{"formula": "Al4InRu5", "sg": "P4/mmm, tetragonal", "xc": "MACE-MPA-0 (machine-learned potential)", "lowest Γ-point phonon frequency excluding acoustic modes (imaginary reported as negative) [cm⁻¹]": 68.97}